First-principles data

compound; space group; theory; result
trigonal Na24BeTe7F12; P3m1; r2SCAN, quasi-harmonic to first order; "α_V/3 at 300 K (r2SCAN) 31.8 ppm/°C; r2SCAN-calculated mean Grüneisen constant at 300 K 1.55; r2SCAN thermal pressure coefficient at 300 K 3.09 MPa/K"
orthorhombic Nb2BN; Cmcm; r2SCAN, quasi-harmonic to first order; "α_V/3 at 300 K (r2SCAN) 6.0 ppm/°C; mean linear CTE (300–1000 K, r2SCAN) 7.2 ppm/°C; r2SCAN-calculated mean Grüneisen constant at 300 K 1.84"
trigonal Fe5Co4Si3; P3m1; r2SCAN, quasi-harmonic to first order; "α_V/3 at 300 K (r2SCAN) 9.3 ppm/°C; mean linear CTE (300–1000 K, r2SCAN) 10.5 ppm/°C; r2SCAN-calculated mean Grüneisen constant at 300 K 1.86; r2SCAN thermal pressure coefficient at 300 K 6.28 MPa/K"
orthorhombic Mo4Ni3Al5B4; Pmmm; r2SCAN, quasi-harmonic to first order; "α_V/3 at 300 K (r2SCAN) 8.5 ppm/°C; mean linear CTE (300–1000 K, r2SCAN) 9.7 ppm/°C; r2SCAN-calculated mean Grüneisen constant at 300 K 1.80; r2SCAN thermal pressure coefficient at 300 K 5.29 MPa/K"
Heusler Co2MnSi; -; r2SCAN, quasi-harmonic to first order; "α_V/3 at 300 K (r2SCAN) 8.2 ppm/°C; mean linear CTE (300–1000 K, r2SCAN) 9.2 ppm/°C; r2SCAN-calculated mean Grüneisen constant at 300 K 1.71; r2SCAN thermal pressure coefficient at 300 K 5.70 MPa/K"
orthorhombic La3Au4Si4; Immm; r2SCAN, quasi-harmonic to first order; "α_V/3 at 300 K (r2SCAN) 12.1 ppm/°C; mean linear CTE (300–1000 K, r2SCAN) 12.6 ppm/°C; r2SCAN-calculated mean Grüneisen constant at 300 K 2.02; r2SCAN thermal pressure coefficient at 300 K 3.67 MPa/K"
triclinic Nd3Gd(BO3)4; P1; r2SCAN, quasi-harmonic to first order; "α_V/3 at 300 K (r2SCAN) 7.8 ppm/°C; mean linear CTE (300–1000 K, r2SCAN) 8.8 ppm/°C; r2SCAN-calculated mean Grüneisen constant at 300 K 0.80; r2SCAN thermal pressure coefficient at 300 K 1.80 MPa/K"
Tl2PbSb; P4/nmm; r2SCAN, quasi-harmonic to first order; "α_V/3 at 300 K (r2SCAN) 32.9 ppm/°C; r2SCAN-calculated mean Grüneisen constant at 300 K 2.37; r2SCAN thermal pressure coefficient at 300 K 3.19 MPa/K"
monoclinic Ho2CrO6; P2_1/m; r2SCAN, quasi-harmonic to first order; "α_V/3 at 300 K (r2SCAN) 6.9 ppm/°C; mean linear CTE (300–1000 K, r2SCAN) 8.0 ppm/°C; r2SCAN-calculated mean Grüneisen constant at 300 K 0.60; r2SCAN thermal pressure coefficient at 300 K 1.41 MPa/K"
orthorhombic K2LiGaBi2; Ibam; r2SCAN+rVV10, quasi-harmonic to first order; "α_V/3 at 300 K (r2SCAN) 26.0 ppm/°C; r2SCAN-calculated mean Grüneisen constant at 300 K 1.26; r2SCAN thermal pressure coefficient at 300 K 1.59 MPa/K"
HoPd2Si2; I4/mmm; r2SCAN, quasi-harmonic to first order; "α_V/3 at 300 K (r2SCAN) 11.4 ppm/°C; mean linear CTE (300–1000 K, r2SCAN) 12.0 ppm/°C; r2SCAN-calculated mean Grüneisen constant at 300 K 2.08; r2SCAN thermal pressure coefficient at 300 K 4.75 MPa/K"
tetragonal PrNi4Sn2; I4/mcm; r2SCAN, quasi-harmonic to first order; "α_V/3 at 300 K (r2SCAN) 12.5 ppm/°C; mean linear CTE (300–1000 K, r2SCAN) 13.1 ppm/°C; r2SCAN-calculated mean Grüneisen constant at 300 K 1.98; r2SCAN thermal pressure coefficient at 300 K 4.78 MPa/K"
tetragonal SrCu2S2; I4/mmm; r2SCAN, quasi-harmonic to first order; "α_V/3 at 300 K (r2SCAN) 25.2 ppm/°C; r2SCAN-calculated mean Grüneisen constant at 300 K 2.58; r2SCAN thermal pressure coefficient at 300 K 5.66 MPa/K"